compound	symmetry	case	theory	result
Fr2AuO2	#139	-	HSE06	sizes of the largest moments within atomic spheres (O) 0.35 μB; sizes of the largest moments within atomic spheres (Au) 0.23 μB
Zr4WC5	#166	-	r²SCAN	states at Fermi level with spin-orbit coupling 0.24 per eV per atom; cohesive energy with spin-orbit coupling 7.58 eV/atom
Tl2Ac2ZrSe6	C2/m	-	r2SCAN+rVV10	field gradient Vzz (Tl) -5.66 ×10²¹ V/m²; field gradient's asymmetry (Tl) 0.13; field gradient Vzz (Ac) 12.2 ×10²¹ V/m²; field gradient's asymmetry (Ac) 0.18; field gradient Vzz (Zr) -0.86 ×10²¹ V/m²; field gradient's asymmetry (Zr) 0.39
LaFeRu	Imma	-	r²SCAN	bulk modulus 114 GPa
BaZnH2O2At2	Cm	-	HSE06	theoretical band gap 3.07 eV
CaHgSn	#186	migration of the calcium interstitial, path: the easiest	r2SCAN on a learned potential's paths	migration barrier 0.91 eV
CaTaB4	#191	-	r²SCAN	reflectance (450 nm) 38 %; reflectance (550 nm) 52 %; reflectance (633 nm) 53 %; reflectance (650 nm) 53 %
Tl3PbCu2F9	#5	-	r2SCAN+U	electrons per atom (filled shells, Pb 6p) 0.7; band centre from the valence band top (filled shells, Pb 6p) -3.61 eV; electrons per atom (filled shells, Cu 3d) 9.1; band centre from the valence band top (filled shells, Cu 3d) -3.04 eV; electrons per atom (filled shells, F 2p) 5.7; band centre from the valence band top (filled shells, F 2p) -2.90 eV